- CoNiAl3 [Imm2], +1% biaxial strain in the (100) plane: DFT (r2SCAN) mean atomic volume 13.0 Å³ per atom